Simulation summary

HLE17 gives a freestanding sheet of HfZr2S6 (P-31m) (3-layer slab) a calculated band gap of 1.5 eV.